Calculated properties

1. AgAl2Se3I in Cm: OFR2 directionally averaged hole effective mass (harmonic mean) 1.024 mₑ
2. half-Heusler VCoSb: r2SCAN signed spin polarisation of the current (majority +, minority −) 100 %, smallest unscreened plasma frequency for any polarisation direction 1.90 eV, largest principal plasma frequency 1.90 eV, ρλ product 22.5 10⁻¹⁶ Ω m², ρ × λ (best axis) 22.5 10⁻¹⁶ Ω m², resistivity–mean free path product along the least favorable axis 22.5 10⁻¹⁶ Ω m²
3. trigonal BaSn2 in P-3m1, #164, p-type carriers: r2SCAN with spin–orbit coupling (remark: The undoped crystal's own electrons and holes change the coefficient by 10 μV/K or more up to 10¹⁹ per cm³ at 300 K, up to 10²⁰ at 600 K and up to 10²⁰ at 900 K, and the second set's often at heavier doping and lower temperature too. Those values, of which some even have their sign reversed, hang on the overlap, and on giving electrons and holes the same relaxation time. r2SCAN can close a real gap. HSE06 gives these bands no gap) max. power factor/τ (T = 300 K) 9.5 ×10¹⁰ W/(m K² s), max. power factor/τ (T = 600 K) 14 ×10¹⁰ W/(m K² s), max. power factor/τ (T = 900 K) 21 ×10¹⁰ W/(m K² s)
4. monoclinic Mg2Cd4TeSSe4 in C2/m, #12: LDA average volume per atom 21.8 Å^3/atom
5. tetragonal Pt2CuAl in P4/mmm, #123: HSE12 computed band gap Eg 0.00 eV
6. In4AlPSb4 in I-4m2: PBEsol average volume per atom 31.5 Å^3/atom
7. monoclinic Ag2IrF6 in C2/m, #12: r2SCAN shortest Ir–F bond length 1.93 Å, shortest Ag–F bond length 2.36 Å
8. non-crystalline Al28.57Mg14.29O57.14 (at.%), point defect Cu_i: HSE06 (remark: this method failed its lab check; a learned potential made the glass; often metastable) σ[ε(+3/+2)] over sites, level referenced to the VBM 0.14 eV
9. cubic Ca4Ta6O19 in I23, #197: r2SCAN vibrational contribution to the free energy at 50 K 65 meV/atom, vibrational contribution to the free energy at 100 K 63 meV/atom, vibrational contribution to the free energy at 200 K 52 meV/atom, vibrational contribution to the free energy at 298 K 33 meV/atom, vibrational contribution to the free energy at 600 K -60 meV/atom, vibrational contribution to the free energy at 1000 K -238 meV/atom
10. rhombohedral SnGe4Se4Te in R3m, #160, +0.75% biaxial strain in the (0001) plane: HSE06 computed band gap Eg 0.54 eV
11. tetragonal TiCoNi2Al4 in P4/mmm, #123: PBEsol+DMFT largest persistent d-electron local moment in the paramagnet 0.281 μ_B, largest instantaneous d-shell magnetic moment 1.671 μ_B, quasiparticle mass renormalization 1.317
12. monoclinic Rh7SnBi2Te2 in C2/m, #12: r2SCAN unscreened Drude plasma energy 3.84 eV, minimum unscreened plasma energy over polarizations 1.44 eV, lowest plasmon excitation energy 15.49 eV, localised surface plasmon Q factor (−ε1/ε2) for 633 nm light 0.25, solar absorptance αs (opaque) 37 %, visible transmittance T_vis at a film thickness of 10 nm 19 %
13. hexagonal YRu3Si2(0001) surface in P6/mmm, #191, half a plane of YSi2 termination above 3 Ru: r2SCAN surface formation energy 2.62 J m-2
14. tetragonal Mg3Pt4Zn in I4/mmm, #139: PET-OMAD-S (machine-learned potential) (remark: without LO-TO splitting) top zone-centre optical mode 335 cm^-1
15. Pt (111) on top of W2C (111) (ζ-Fe2N structure): r2SCAN+rVV10 (remark: this method failed its lab check) work of separation W_sep 4.09 J m-2, Wad (capped at 2γ_metal) 4.09 J m-2, angle of contact 18 degrees
16. cubic Cs2AgBiF6 in Fm-3m, #225: r2SCAN C11 67.1 GPa, C12 31.5 GPa, C44 9.8 GPa